trigonal BiGaTeO₆ [P312]
functional: HSE06
unit cell volume: 115.3 Å³
number of atoms in the cell: 9
volume per atom: 12.81 Å³

hexagonal Mg₁₅Co [P6̄m2]
functional: r²SCAN
unit cell volume: 344.2 Å³
number of formula units Z: 1

cubic Cu₃Sb [Fm3̄m]
functional: r²SCAN
volume of the unit cell: 234.9 Å³
number of formula units Z: 4

Y2CuAl [P4/mmm]
functional: MS1
volume of the conventional unit cell (4 atoms): 89.03 Å³

Co2GeSi [Pmn21]
functional: PBEsol
unit cell volume: 96.32 Å³
number of atoms in the cell: 8

rhombohedral TiAlI₆ [R3]
functional: LDA
unit cell volume (hexagonal axes, 24 atoms): 785.3 Å³

cubic Pt₃AuAl₈ [Pm3̄m]
functional: HSE06
cell volume V: 209.1 Å³
number of atoms in the cell: 12
volume per atom: 17.42 Å³

hexagonal Ga₃Bi [P6₃/mmc]
functional: r²SCAN
unit cell volume (8 atoms): 182.5 Å³
volume per atom: 22.81 Å³